Simulation summary

[MACE-MPA-0 (machine-learned potential)] LuKO₂ (R3̄m, No. 166): volume of the unit cell (hexagonal axes) = 186.8 Å³, number of atoms in the cell = 12
[r²SCAN+rVV10] AlNa₃P₂ (Ibam, No. 72): unit cell volume = 528.0 Å³, number of atoms in the cell = 24
[PET-MAD-S 1.6 (machine-learned potential)] GaBaAgF₆ (P312, No. 149): conventional cell volume = 152.9 Å³, number of formula units Z = 1, volume per atom = 16.99 Å³
[r²SCAN+rVV10] Hg2CdO2(SO4) (P-1): cell volume V = 288.0 Å³, number of atoms in the cell = 20
[DFT (PBEsol)] In₄HgP₄Te (R3m, No. 160): unit-cell volume (hexagonal axes) = 808.8 Å³, number of atoms in the cell = 30, volume per atom = 26.96 Å³
[r²SCAN+rVV10] Mn₄CsAs₃ (P4/mmm, No. 123): unit cell volume = 185.2 Å³, number of atoms in the cell = 8, volume per atom = 23.15 Å³
[DFT (PBE)] cubic barium titanate: cell volume V (Z = 1) = 64.77 Å³, volume per atom = 12.95 Å³
[rVV10] ordered TiTe₂.₅Se₀.₅ (Pm, No. 6): cell volume = 217.1 Å³, number of atoms in the cell = 8
[r²SCAN+rVV10] BaCs₂Te₂ (P3̄m1, No. 164): unit cell volume = 246.0 Å³, number of formula units Z = 1, volume per atom = 49.20 Å³
[DFT (r2SCAN)] ZnLa₂Sr (P4/mmm, No. 123): unit cell volume (Z = 1) = 148.4 Å³
[CHGNet 0.3.0 (machine-learned potential)] Au (Fm-3m): cell volume V (4 atoms) = 72.60 Å³, volume per atom = 18.15 Å³
[DFT (PBEsol)] HfZr₃O₈ (Pmm2, No. 25): unit-cell volume = 132.2 Å³, number of formula units Z = 1